Calculated properties

Q: What does r2SCAN+D3(BJ) give for a two-dimensional (2D) nanosheet of TaWS<sub>2</sub>Se<sub>2</sub> in Cm (3-layer)?
A: The cleavage energy is 0.6 J/m2.

Task: estimate the r2SCAN+D3(BJ) result for a sheet of MgAl2Se4 in R-3m (1 layer).
Answer: cleavage energy 0.3 J/m2

Task: estimate the rVV10 result for a sheet of ZrVTe4 in P2/m (2 layers).
Answer: cleavage energy 0.5 J/m2

Task: estimate the r2SCAN+D3(BJ)-ATM result for a two-dimensional (2D) nanosheet of HfSn<sub>2</sub>S<sub>3</sub>Se<sub>3</sub> in R3 (3-layer).
Answer: cleavage energy 0.2 J/m2

Q: What does r2SCAN+D3(BJ) give for a two-dimensional (2D) nanosheet of SiS (silicon monosulfide) in Cmc2<sub>1</sub> (4-layer)?
A: The cleavage energy is 0.3 J/m2.

Task: estimate the r2SCAN+D3(BJ) result for a two-dimensional (2D) nanosheet of B<sub>2</sub>NAs in C2 (2-layer).
Answer: cleavage energy 0.3 J/m2

Task: estimate the r2SCAN+D3(BJ) result for a two-dimensional (2D) nanosheet of ScSiTe<sub>3</sub> in P-31m (2-layer).
Answer: cleavage energy 0.3 J/m2

Task: estimate the r2SCAN+D3(BJ) result for an atomically thin sheet of Ta2ReS5Se in Cm (2-layer slab).
Answer: cleavage energy 0.5 J/m2

Task: estimate the MACE-MPA-0+D3(BJ) (machine-learned potential) result for a two-dimensional (2D) nanosheet of Te<sub>2</sub>Se in R3m (2-layer).
Answer: cleavage energy 0.5 J/m2

Task: estimate the HSE06+D3 result for a sheet of SbGaTe3 in P21/m (1 layer).
Answer: cleavage energy 0.2 J/m2

Task: estimate the r2SCAN+D3(BJ) result for a two-dimensional (2D) nanosheet of HfZrS<sub>2</sub>Se<sub>2</sub> in C2/m (3-layer).
Answer: cleavage energy 0.4 J/m2

Task: estimate the vdW-DF-C09 result for a two-dimensional (2D) nanosheet of ScGeSe<sub>3</sub> in Cmc2<sub>1</sub> (1-layer slab).
Answer: cleavage energy 0.3 J/m2

Task: estimate the rVV10 result for a two-dimensional (2D) nanosheet of SnH<sub>2</sub>F<sub>2</sub> in P2<sub>1</sub> (1-layer slab).
Answer: cleavage energy 0.2 J/m2

Q: What does r2SCAN+D3(BJ) give for a two-dimensional (2D) nanosheet of ZrPt<sub>2</sub>Se<sub>4</sub>Te<sub>2</sub> in Cm (1-layer slab)?
A: The cleavage energy is 0.4 J/m2.

Task: estimate the PET-OMat-S+D3(BJ) (machine-learned potential) result for an atomically thin sheet of Na2UI6 in R-3 (2-layer slab).
Answer: cleavage energy 0.2 J/m2

Task: estimate the HSE06+D3 result for a sheet of PtS2Cl2 in C2/m (1 layer).
Answer: cleavage energy 0.2 J/m2